Computed values

zinc-blende FeO / LDA (remark: not the ground state) / net moment 3.82 μB/formula unit
K4YNp3O12 (Im-3m) / r2SCAN / net moment 0.00 μB/formula unit
Rb3PaU2S6 (#12) / r²SCAN+rVV10 / net moment 0.00 μB/formula unit
K2MnI4 (#11) / r²SCAN+rVV10 / net moment 0.00 μB/formula unit